Computed values

We ran PBEsol on In2IrLa(010) (Cmcm) and found that its work function is 3.17 eV.
We ran r2SCAN+rVV10 on RuTeSe (P213) and found that its theoretical band gap is 0.52 eV.
We ran r2SCAN+rVV10 on C2H6O6P2Pu (P21/c) and found that its site moments (Pu) is 3.54 μB.
We ran r²SCAN on GaH5Sr (Pnma) and found that its distance to the next valence band is 0.00 eV.
We ran r2SCAN+rVV10 on a-Al-Zr-Hf-O (cation ratio Al:Zr:Hf = 56:39:5) (remark: a learned potential made the glass) and found that its mean Born charge (Al) is 2.91 e, its mean Born charge (Hf) is 4.91 e, its mean Born charge (O) is -2.19 e and its mean Born charge (Zr) is 4.80 e.
When MgO3Zr (R3c) is calculated with r²SCAN, the energy of formation is -3.40 eV per atom.
When the Sb_Se defect in FeSe2 (Pa-3) is calculated with r2SCAN with HSE06 band edges, the unpaired electrons (charge 0) is 1 and the unpaired electrons (charge -1) is 0.00.
When Br6CdCsRh (P312) is calculated with r2SCAN+rVV10, the mean Bader basin volume (Cs) is 39.4 Å³, the mean Bader basin volume (Cd) is 17.1 Å³, the mean Bader basin volume (Rh) is 14.6 Å³ and the mean Bader basin volume (Br) is 35.9 Å³.
When KCuFeSe2 (I-4m2) is calculated with r²SCAN, the distance to the next valence band of its spin is 0.77 eV.
We ran r²SCAN on HgMg2S6Zn3 (P3m1) and found that its lowest optical phonon at the zone centre (negative if imaginary) is 24.60 cm⁻¹, its mean lattice thermal conductivity at 300 K is 3.624 W/(m K), its lattice thermal conductivity across the c axis at 300 K is 5.060 W/(m K) and its mean lattice thermal conductivity at 300 K with a single isotope of each element is 3.781 W/(m K).
We ran r²SCAN on Pb3Sr (Pm-3m) and found that its elastic constant (C11) is 64.6 GPa, its elastic constant (C12) is 27.3 GPa and its elastic constant (C44) is 23.5 GPa.
When the O_i× defect in AgPt2Sn4 (R-3m) (28-atom cell) is calculated with HSE06, the density of states within about 0.4 eV of the Fermi level is 0.263 states/eV per atom.